Computed values

According to r²SCAN with HSE06 band edges, Mg$_{\mathrm{Y}}$ in Y$_{2}$Ba$_{2}$O$_{5}$ in C2/m, monoclinic (in the growth that favours it most) has a formation energy E$_{f}$ of the defect with charge +1 for a Fermi level at the top of the valence band of 1.03 eV, a formation energy E$_{f}$ of the defect with charge 0 for a Fermi level at the top of the valence band of 1.83 eV and a formation energy E$_{f}$ of the defect with charge -1 for a Fermi level at the top of the valence band of 2.84 eV. According to r2SCAN, SnNi$_{2}$Mg$_{6}$ in Immm, orthorhombic has a calculated band gap with SOC of 0.00 eV. According to r2SCAN, GaZn$_{2}$Mn in P4/mmm, tetragonal (remark: metallic, and in good metals electrons carry most of the heat) has a B/G ratio of 1.63, a longitudinal wave velocity of 4.66 km/s, a S-wave velocity V$_{S}$ of 2.70 km/s, a mean sound velocity v$_{m}$ of 3.00 km/s, a T$_{Debye}$ of 371 K and a minimum lattice thermal conductivity of 0.97 W m⁻¹ K⁻¹. At the r2SCAN level, a-Ge$_{9}$Sb$_{17}$Se$_{64}$Te$_{10}$ (remark: a learned potential made the glass) shows a static relative permittivity ε$_{r}$ of 20.5. According to r²SCAN+U shifted to the HSE06 gap, FeKHBP$_{2}$O$_{9}$ in P$\bar{1}$, triclinic has a lowest photon energy with direct absorption coefficient α$_{dir}$ ≥ 1 μm⁻¹ of 4.20 eV, a calculated absorption onset relative to the band gap of 0.01 eV, a lowest photon energy with direct absorption coefficient α$_{dir}$ ≥ 10 μm⁻¹ of 4.33 eV, an absorption coefficient at 589 nm from direct transitions of 0.00 per μm and an ideal solar cell efficiency η (thickness L = 0.5 μm, direct absorption) of 0.0 %. At the r²SCAN+rVV10 level, O'-form P$_{2}$O$_{5}$ shows an energy of the self-trapped hole level above the valence band maximum of 2.62 eV and a self-trapping energy E$_{ST}$ of a hole of 1.088 eV. According to r2SCAN, ZnNiCoY$_{2}$ in Imm2, orthorhombic has a ⟨μ$_{spin}$(Co)⟩ including induced moments of 0.83 Bohr magnetons. At the r2SCAN level, IrFeTi$_{6}$ in I4/mmm, tetragonal shows a density of electronic states at ε$_{F}$ of 1.13 per eV per atom. At the HSE06 level, CuNa$_{2}$As in Cmcm, orthorhombic (remark: doubtful: it includes the strain energy of another functional's geometry) shows a formation enthalpy of -0.46 eV atom⁻¹. According to r2SCAN, Rb3TcH8 in I-42m has an energy offset between the first and second valence bands of 2.32 eV. At the r2SCAN level, the (112) facet of Mg$_{7}$SiN$_{6}$ in Ibam, orthorhombic (remark: may be polar) shows a surface energy σ of 1.79 J m⁻². At the LDA level, AlMn in Pm$\bar{3}$m, cubic (+2% biaxial strain in the (111) plane) shows a minimum optical phonon frequency ω$_{min}$ at the Γ point (imaginary modes negative) of 322.9 cm-1.